Computed values

As measured, As2O3 (phase not stated) has a Debye temperature of 140 K (calorimetric, Debye fit near T = 0.3 theta). Within r²SCAN+rVV10, arsenic(III) oxide (space group P2_1) is found to have a bulk over shear modulus of 1.46, a longitudinal sound speed of 3.07 km/s, a transverse sound speed of 1.83 km/s, a mean sound speed of 2.03 km/s, a Debye temperature of 240 K and a minimum lattice thermal conductivity of 0.59 W/(m K).
Within DFT (r2SCAN), Ca3Rh (space group Pnma) is found to have an elastic constant (C44) of 13.7 GPa, an elastic constant (C55) of 22.4 GPa and an elastic constant (C66) of 22.7 GPa.
Within r²SCAN+rVV10, Tl2YAcSe4 (space group P2/m) is found to have an electrons per atom (filled shells, Tl 6s) of 1.9, a band centre from the valence band top (filled shells, Tl 6s) of -4.71 eV, an electrons per atom (filled shells, Tl 6p) of 0.9, an electrons per atom (filled shells, Y 4d) of 1.7, an electrons per atom (filled shells, Ac 6d) of 1.8 and an electrons per atom (filled shells, Ac 5f) of 0.4.
The (201) surface plane of Mn2Pt5Ga (space group Pbam) was studied in DFT (r2SCAN), where its surface energy equals 1.62 J/m².
LiSr2La2RuO8 (space group Imm2) was studied in DFT (r2SCAN), where its electrons per atom (filled shells, O 2p) equals 5.0 and its band centre from the valence band top (filled shells, O 2p) equals -2.45 eV.
fcc Pt(110) deposited on cubic ZrRh3(110), coincidence cell 3 was studied in r²SCAN+rVV10, where its work of separation equals 5.97 J/m², its shortest distance across equals 2.74 Å and its contact potential equals 1.52 eV.
MoAs14O24 (space group P1) was studied in hybrid DFT (HSE06), where its computed least direct gap equals 4.49 eV, its density equals 3.34 g/cm³ and its energy above competing phases equals 72 meV/atom.
Within SCAN+rVV10, Tl4CuAg3S4 (space group I-42m) is found to have a hole mass (harmonic mean over directions) of 0.716 m_e.